First-principles data

InGaZnO4 (P2/m), Sn on Ga's site next to Sn on Ga's site, an ordered alloy by r²SCAN → binding energy E_b (Sn_{Ga} (q = +1) + Sn_{Ga} (q = +1) -> (Sn_{Ga}–Sn_{Ga}) (q = +2), positive means attraction) -0.43 eV
1T-Se2Ti (P-3m1, No. 164), hole carriers by HSE06 + SOC → absolute Seebeck coefficient S(T = 600 K) at doping level N = 1e+18 cm⁻³ -17 μV K⁻¹, absolute Seebeck coefficient S(T = 600 K) at doping level N = 1e+19 cm⁻³ -15 μV K⁻¹, absolute Seebeck coefficient S(T = 600 K) at doping level N = 1e+20 cm⁻³ 5 μV K⁻¹, absolute Seebeck coefficient S(T = 600 K) at doping level N = 1e+21 cm⁻³ 35 μV K⁻¹
Ca2GaNi2 (C2/c, No. 15) by r²SCAN → minimum nickel–gallium bond distance d_min 2.42 angstrom, minimum calcium–nickel bond distance d_min 2.92 angstrom
Ge2Pt2Sr (P4/nmm, No. 129), (101)-oriented surface, a half-occupied layer of Sr termination above PtGe by r²SCAN → outward shift δz of outer Sr atoms with respect to mid-slab -0.19 angstrom
Br4I2K2Nb (C2/m, No. 12) by r2SCAN+rVV10 → VBM-referenced center of mass of the occupied Br 4p partial DOS -3.08 eV
TcZn3Zr4 (Im-3m, No. 229) by r²SCAN → degree of current spin polarization (negative when minority-spin dominated) 0.00 %, min. plasma freq. over all directions 3.27 eV, maximum plasma frequency over all directions 3.27 eV, product of bulk resistivity and electron mean free path 16.6 10⁻¹⁶ Ω m², resistivity × electron MFP, best axis 16.6 10⁻¹⁶ Ω m², ρ × λ (worst-case axis) 16.6 10⁻¹⁶ Ω m²
Mg2ZrIn (C2/m) by HSE12s → DOS within ~0.4 eV of E_F 0.394 states/eV per atom
AgAl4Si3Sr2 (P-4m2, No. 115) by r²SCAN → unscreened Drude plasma energy 4.26 eV, lowest bare plasma energy over all polarisations 1.33 eV, energy of the lowest-lying plasmon 13.48 eV, total solar absorptance of an opaque surface 40 %, daylight transmittance of a 10 nm film 21 %, hyperbolic window width 0.63 eV
Hf2SbTe2 (R-3m, No. 166) by r2SCAN+rVV10 → ⟨ε_2^inter⟩ (800–2500 nm) 13
C18H8S4 (P21/c, No. 14) by r2SCAN+D3(BJ) → orientationally averaged effective hole mass (harmonic average) 1.350 m₀
Ca3Ga4Ni4 (I-43m, No. 217) by r²SCAN → root-mean-square Fermi velocity 0.38 ×10⁶ m/s, total density of states at E_F (spin up + spin down) 0.40 per eV per atom, λ_ep 0.26, λ_tr 0.27, energy below which phonons contribute 50% of the transport coupling constant λ_tr 16 meV, phonon energy at 50% accumulation of the 77 K electrical resistivity 14 meV
CsCmNb2O7 (Pmc21, No. 26) by HSE06 → theoretical VBM–CBM gap 3.67 eV